Computed values

vdW-DF-cx predicts that tetragonal MnIr₂Zn (space group P4/mmm) (remark: not the ground state; doubtful) has a magnetization M of 0.18 Bohr magnetons per atom. r²SCAN gives orthorhombic CaBi₂ (space group Cmcm) a magnetization M of 0.00 Bohr magnetons per atom. r2SCAN+rVV10 gives K2TlCaCl6 (space group P21/c) a magnetization M of 0.00 Bohr magnetons per atom. Experimentally, LaCoO3 (phase not stated) has a saturation moment per atom of 0.14 μB (film, 10 K, epitaxially strained on LSAT(111)). r²SCAN predicts that cubic LaCoO3 (space group Pm-3m) has a magnetization M of 0.00 Bohr magnetons per atom.